Calculated properties

LaIrZn11 [C2/m]
functional: r2SCAN meta-GGA
NN Ir–Zn separation: 2.54 angstrom
d$_{NN}$(Zn–Zn): 2.54 angstrom
NN La–Zn separation: 3.20 angstrom